Calculated properties

MgNi2O4 (P-1, No. 2); r2SCAN+U; net moment 0.00 μB/atom
UNi2Si2 (P4/nmm); HSE06; net moment 0.45 μB/atom
BaAg3Al2 (Cmcm, No. 63); r2SCAN+rVV10; net moment 0.00 μB/atom
La6Sc2Mg (C2/m, No. 12); r2SCAN; net moment 0.00 μB/atom
manganese(II) metasilicate clinopyroxene; PBE (remark: in its own antiferromagnetic order); net moment 0.00 μB/atom
La2MgS3 (P-3m1); r2SCAN+rVV10; net moment 0.00 μB/atom
Gd3YO6 (R-3); HSE06; net moment 0.00 μB/atom
Ba5Sr4Ca3 (P-1, No. 2); r2SCAN; net moment 0.04 μB/atom
monoclinic tungsten(IV) oxide; HSE06; net moment 0.00 μB/atom
Cu3Co4Ge2 (P-3m1, No. 164); r2SCAN; net moment 0.47 μB/atom
Sc3TiO6 (R-3, No. 148); r2SCAN (remark: the magnetic order is undecided); net moment 0.10 μB/atom
PtAu (P4/mmm); r2SCAN; net moment 0.00 μB/atom
TaNb2Mo2 (I4/mmm, No. 139); r2SCAN; net moment 0.00 μB/atom
Zn3V4(PO4)6 (P-1, No. 2); r2SCAN+U; net moment 0.00 μB/atom
CoSb2Te5 (C2/m, No. 12); r2SCAN+rVV10; net moment 0.00 μB/atom
Sc2Co2Sn (Cmmm, No. 65); r2SCAN; net moment 0.36 μB/atom
CuMg31V15WO72 (P3, No. 143); r2SCAN; net moment 0.00 μB/atom
Rb2Li2BaNiAs2S2 (Pmma, No. 51); r2SCANh; net moment 0.00 μB/atom
Ba3Ti2S6 (I4/mmm), -0.5% biaxial strain in the (001) plane; PBEsol; net moment 0.00 μB/atom
AlCr4Te8 (F-43m, No. 216); r2SCAN+rVV10; net moment 0.86 μB/atom
FePd2O6 (P-31m, No. 162); v2-sregTM; net moment 0.22 μB/atom
ZrTaC2 (R-3m); PBEsol; net moment 0.00 μB/atom
CoPt9Sn2 (P4/mmm); r2SCAN; net moment 0.00 μB/atom
Sr2Mn2OSe2F2 (I4/mmm, No. 139); vdW-DF2; net moment 0.00 μB/atom